DFT results

According to DFT (r2SCAN), MnPtAuZn [No. 119] has an intraband plasma frequency of 5.09 eV, a Fermi-surface rms average of v_F of 8.12 ×10⁵ m/s, an interconnect figure of merit ρλ of 16.3 ×10⁻¹⁶ Ω m², a minimum unscreened plasma frequency of 3.10 eV, a highest plasma frequency ω_p in any direction of 5.84 eV and a ρ_0λ along the best axis of 12.8 ×10⁻¹⁶ Ω m². According to DFT (r2SCAN), Y5Ag2Sb [No. 140] has an intraband plasma frequency of 2.10 eV, a Fermi-surface rms average of v_F of 2.31 ×10⁵ m/s, an interconnect figure of merit ρλ of 27.9 ×10⁻¹⁶ Ω m², a minimum unscreened plasma frequency of 1.90 eV, a highest plasma frequency ω_p in any direction of 2.44 eV and a ρ_0λ along the best axis of 22.0 ×10⁻¹⁶ Ω m².